First-principles data

We ran r2SCAN+rVV10 on monoclinic AgBrF₄ [C2/m, No. 12] and found that its density is 4.78 g/cm³ and its cohesive energy is 2.43 eV/atom.

When α2-Au₃Zn is calculated with PBE, the density is 15.92 g/cm³, the energy above competing phases is -19 meV/atom, the cohesive energy is 2.71 eV/atom and the states at Fermi level is 0.23 per eV per atom.

When hexagonal VO [P6₃/mmc, No. 194] is calculated with r2SCAN+U, the density is 5.57 g/cm³ and the energy above competing phases is 34 meV/atom. Measurements on VO (Fm-3m) find a density of 5.55 g/cm³ (298 K).

When trigonal AlSiCN [P3m1, No. 156] is calculated with r2SCAN+rVV10, the density is 3.25 g/cm³, the energy above competing phases is 38 meV/atom and the cohesive energy is 6.23 eV/atom.

We ran r2SCAN+rVV10 on monoclinic Rb₂PbSb₄Te₈ [P2/m, No. 10] and found that its density is 5.82 g/cm³, its energy above competing phases is 20 meV/atom and its cohesive energy is 2.81 eV/atom.

We ran PBE on orthorhombic KPO₃ [Pnma, No. 62] and found that its density is 2.29 g/cm³, its energy above competing phases is 13 meV/atom and its cohesive energy is 4.99 eV/atom. As measured, KPO3 (phase not stated) has a density of 2.45 g/cm³ (293 K).

When Mg2InO2(BO3) [Pbam] is calculated with r2SCAN, the density is 4.53 g/cm³, the energy above competing phases is 4 meV/atom and the cohesive energy is 5.52 eV/atom.

When tetragonal CeOs₂Si₂ [I4/mmm, No. 139] (spin polarisation off) is calculated with r2SCAN, the density is 11.23 g/cm³, the cohesive energy is 6.67 eV/atom and the states at Fermi level is 0.954 per eV per atom.

We ran r2SCAN on cubic MgMn₃N [Pm3̄m, No. 221] and found that its density is 5.20 g/cm³, its energy above competing phases is 132 meV/atom, its cohesive energy is 3.52 eV/atom and its states at Fermi level is 0.58 per eV per atom.

We ran r2SCAN on monoclinic CaPb₂OsO₆ [P2₁/c, No. 14] and found that its density is 8.86 g/cm³, its cohesive energy is 4.95 eV/atom and its states at Fermi level is 0.208 per eV per atom.

When trigonal RbNa₂LiBe₂F₈ [P3̄m1, No. 164] is calculated with r2SCAN, the density is 3.15 g/cm³, the energy above competing phases is 20 meV/atom and the cohesive energy is 4.64 eV/atom.

When orthorhombic MnFe₂C [Pnma, No. 62] is calculated with r2SCAN, the density is 7.53 g/cm³, the energy above competing phases is 153 meV/atom, the cohesive energy is 4.92 eV/atom and the states at Fermi level is 0.46 per eV per atom.

We ran r2SCAN on NaRh2Si2 [I4/mmm] and found that its density is 5.87 g/cm³, its cohesive energy is 4.97 eV/atom and its states at Fermi level is 0.397 per eV per atom.

We ran r2SCAN on jacutingaite (HgPt₂Se₃) and found that its density is 10.65 g/cm³, its energy above competing phases is -47 meV/atom, its cohesive energy is 3.67 eV/atom and its states at Fermi level is 0.12 per eV per atom. As measured, HgPt2Se3 (P-3m1) has a density of 10.9 g/cm³ (jacutingaite, synthetic).

We ran r2SCAN on triclinic Mg₃Nb₄O₁₃ [P1̄, No. 2] (spin polarisation off) and found that its density is 4.06 g/cm³ and its cohesive energy is 6.25 eV/atom.

When tetragonal Y₄MgNi₂Bi [I4/mcm, No. 140] is calculated with r2SCAN, the density is 5.98 g/cm³, the energy above competing phases is -15 meV/atom, the cohesive energy is 4.24 eV/atom and the states at Fermi level is 0.84 per eV per atom.